Computed values

double perovskite strontium iron rhenium oxide (space group I4/m, No. 87) | PBEsol (remark: doubtful) | unit cell volume 240.7 Å³ | number of formula units Z 2
rhombohedral BaCdCl₂F₂ (space group R3̄m, No. 166) | PBEsol | unit cell volume (hexagonal axes) 429.0 Å³ | number of formula units Z 3 | volume per atom 23.83 Å³
monoclinic AgAlMgTe₃ (space group Cm, No. 8) | HSE03 | volume of the conventional unit cell 383.5 Å³ | number of formula units Z 2
trigonal Nb₂S₃Se (space group P3m1, No. 156) | r2SCAN+D3(BJ) | unit cell volume 242.8 Å³ | number of formula units Z 2 | volume per atom 20.23 Å³
tetragonal Al₄AsPSb₂ (space group P4̄m2, No. 115) | HISS+SOC | volume of the unit cell 200.1 Å³ | number of formula units Z 1
α-GeTe (space group R3m) | PET-OMAD-S (machine-learned potential) | unit cell volume (hexagonal axes, 6 atoms) 156.6 Å³
Ir3Rh5 (space group P4/mmm) | MACE-MPA-0 (machine-learned potential) | unit cell volume 113.8 Å³ | number of atoms in the cell 8
KTiPSe5 (space group C2/m) | r2SCAN+rVV10 | conventional cell volume (Z = 4) 881.0 Å³